First-principles data

MoPd2Si3 [Pmc21]; PBEsol; unit cell volume 172.3 Å³; number of atoms in the cell 12; volume per atom 14.36 Å³